Calculated properties

compound; space group; case; method; remark; result
B-Nb2O5; C2/c; Si on Nb's site; DD-RSH-CAM; -; "(3+/−) thermodynamic transition level above the valence band edge 2.47 eV; (3+/−) thermodynamic transition level below the conduction band edge 2.43 eV"
HfZrO4; Pc; Si on Hf's site next to W on Hf's site, an ordered alloy; HSE06; "some electrons of Si_Hf–W_Hf(-3) may be the host's own; some electrons of Si_Hf–W_Hf(-6) may be the host's own; Si_Hf–W_Hf(-6) may not be converged; the host may rearrange around Si_Hf–W_Hf(-6)"; "(3−/6−) thermodynamic transition level above the valence band edge 5.33 eV; (3−/6−) thermodynamic transition level below the conduction band edge 0.26 eV"
CaGa2Se4; I422; vacancy on the Se sublattice; r2SCAN+rVV10 with HSE06 band edges; further charges may be stable; "(2+/0) thermodynamic transition level above the valence band edge 0.86 eV; (2+/0) thermodynamic transition level below the conduction band edge 1.76 eV; (0/2−) thermodynamic transition level above the valence band edge 2.10 eV; (0/2−) thermodynamic transition level below the conduction band edge 0.53 eV"
bixbyite In2O3; Ia-3; Mo on In's site next to interstitial F; r²SCAN; Mo_In–F_i(+2) is lower with its parts further apart; (2+/+) thermodynamic transition level above the valence band edge 1.34 eV
Zn2Te3O8; C2/c; Te antisite on the Zn site; DD-RSH-CAM; -; "(2+/0) thermodynamic transition level above the valence band edge 3.45 eV; (2+/0) thermodynamic transition level below the conduction band edge 2.44 eV; (0/2−) thermodynamic transition level above the valence band edge 3.59 eV; (0/2−) thermodynamic transition level below the conduction band edge 2.30 eV"
ordered Hg0.5Zn0.5S; Cm; vacancy on the Zn sublattice, site 2a at 0.75 0 0.24; HSE06; further charges may be stable; "(4+/2+) thermodynamic transition level above the valence band edge 0.18 eV; (4+/2+) thermodynamic transition level below the conduction band edge 1.34 eV; (2+/0) thermodynamic transition level above the valence band edge 0.56 eV; (2+/0) thermodynamic transition level below the conduction band edge 0.96 eV; (0/2−) thermodynamic transition level above the valence band edge 0.73 eV; (0/2−) thermodynamic transition level below the conduction band edge 0.79 eV"
Ba3In2P4; C2/c; In antisite on the Ba site, site 4e at 0 0.1 0.25; DD-RSH-CAM; further charges may be stable; "(+/0) thermodynamic transition level above the valence band edge 0.85 eV; donor ionization energy (+/0) 1.07 eV; acceptor ionization energy (0/−) 0.90 eV; (0/−) thermodynamic transition level below the conduction band edge 1.02 eV"
Na3AsS3; P2_13; interstitial Na; r2SCAN with HSE06 band edges; further charges may be stable; "(+/0) thermodynamic transition level above the valence band edge 2.18 eV; donor ionization energy (+/0) 1.25 eV"
Y4GeO8; Pnma; Y vacancy, site 4c at 0.22 0.25 0.03; r2SCAN with HSE06 band edges; -; "(+/0) thermodynamic transition level above the valence band edge 0.60 eV; donor ionization energy (+/0) 4.40 eV; (2−/3−) thermodynamic transition level above the valence band edge 1.82 eV; (2−/3−) thermodynamic transition level below the conduction band edge 3.18 eV"
CuZn2AlS4; I-42m; vacancy on the Zn sublattice; r2SCAN with HSE06 band edges; further charges may be stable; "(−/2−) thermodynamic transition level above the valence band edge 1.35 eV; (−/2−) thermodynamic transition level below the conduction band edge 1.73 eV"
Mg5CdS6; C2/m; S vacancy, site 8j at 0.24 0.17 0.25; r2SCAN with HSE06 band edges; further charges may be stable; "(2+/0) thermodynamic transition level above the valence band edge 1.80 eV; (2+/0) thermodynamic transition level below the conduction band edge 1.27 eV"
Cd2ZnS3; Imm2; N substituting for S, site 2b at 0 0.5 0.72; r2SCAN with HSE06 band edges; -; "acceptor ionization energy (0/−) 0.46 eV; (0/−) thermodynamic transition level below the conduction band edge 1.90 eV"
Sc2Mo3O12; Pbcn; interstitial O; HSE06; -; "(2+/+) thermodynamic transition level above the valence band edge 0.69 eV; (2+/+) thermodynamic transition level below the conduction band edge 4.46 eV; (+/0) thermodynamic transition level above the valence band edge 1.32 eV; donor ionization energy (+/0) 3.83 eV; (0/2−) thermodynamic transition level above the valence band edge 3.45 eV; (0/2−) thermodynamic transition level below the conduction band edge 1.70 eV"
rhombohedral LaAlO3; R-3c; Mg substituting for La; DD-RSH-CAM; further charges may be stable; "(+/−) thermodynamic transition level above the valence band edge 1.45 eV; (+/−) thermodynamic transition level below the conduction band edge 5.02 eV"
ordered ZnSe0.5S0.5; R3m; Li substituting for Zn, site 3a at 0 0 0.49; DD-RSH-CAM; further charges may be stable; "(+/−) thermodynamic transition level above the valence band edge 0.13 eV; (+/−) thermodynamic transition level below the conduction band edge 3.11 eV"
Ba2MgB6O12; R-3; interstitial O; HSE06; further charges may be stable; "(2+/0) thermodynamic transition level above the valence band edge 0.20 eV; (2+/0) thermodynamic transition level below the conduction band edge 6.99 eV; (0/2−) thermodynamic transition level above the valence band edge 2.80 eV; (0/2−) thermodynamic transition level below the conduction band edge 4.39 eV"